Computed values

| Formula | Symmetry | Functional | Result |
|---|---|---|---|
| LaCo4Ga | P-6m2 | r2SCAN meta-GGA | energy above the convex hull 160 meV/atom; atomization energy per atom 4.35 eV/atom; density of states at the Fermi level 0.90 per eV per atom; unrenormalized Sommerfeld coefficient γ0 12.66 mJ/(mol K²); crystallographic density Dx 8.10 g/cm^3 |
| intermetallic Hf2CuZn3 | Pmm2 | r2SCAN meta-GGA | energy above the convex hull 38 meV/atom; atomization energy per atom 3.74 eV/atom; density of states at the Fermi level 0.67 per eV per atom; unrenormalized Sommerfeld coefficient γ0 9.54 mJ/(mol K²); crystallographic density Dx 10.57 g/cm^3; DFT+SOC formation energy -0.233 eV/atom |
| BaCaAs | I4/mmm | r²SCAN+rVV10 | energy above the convex hull 2 meV/atom; atomization energy per atom 3.68 eV/atom; density of states at the Fermi level 0.23 per eV per atom; unrenormalized Sommerfeld coefficient γ0 1.59 mJ/(mol K²); crystallographic density Dx 4.36 g/cm^3 |
| intermetallic Pd3Au4In | Immm | r2SCAN meta-GGA | energy above the convex hull 15 meV/atom; atomization energy per atom 3.82 eV/atom; density of states at the Fermi level 0.37 per eV per atom; unrenormalized Sommerfeld coefficient γ0 6.88 mJ/(mol K²); crystallographic density Dx 15.15 g/cm^3; DFT+SOC formation energy -0.275 eV/atom |
| intermetallic SrPd4Sn2 | P4_2/mnm | r2SCAN meta-GGA | energy above the convex hull 73 meV/atom; atomization energy per atom 4.14 eV/atom; density of states at the Fermi level 0.56 per eV per atom; unrenormalized Sommerfeld coefficient γ0 9.31 mJ/(mol K²); crystallographic density Dx 8.85 g/cm^3; DFT+SOC formation energy -0.602 eV/atom |
| intermetallic Ti4Ru3Rh | Pmmm | r2SCAN meta-GGA | energy above the convex hull 7 meV/atom; atomization energy per atom 6.21 eV/atom; density of states at the Fermi level 0.37 per eV per atom; unrenormalized Sommerfeld coefficient γ0 7.04 mJ/(mol K²); crystallographic density Dx 8.57 g/cm^3 |
| YAu4GaAl2 | R-3m | r2SCAN meta-GGA | energy above the convex hull 105 meV/atom; atomization energy per atom 3.98 eV/atom; density of states at the Fermi level 0.29 per eV per atom; unrenormalized Sommerfeld coefficient γ0 5.44 mJ/(mol K²); crystallographic density Dx 11.03 g/cm^3; DFT+SOC formation energy -0.527 eV/atom |
| Ni4Pt3 | R3 | r2SCAN meta-GGA | energy above the convex hull 49 meV/atom; atomization energy per atom 5.16 eV/atom; density of states at the Fermi level 1.13 per eV per atom; unrenormalized Sommerfeld coefficient γ0 18.62 mJ/(mol K²); crystallographic density Dx 15.12 g/cm^3; DFT+SOC formation energy -0.067 eV/atom |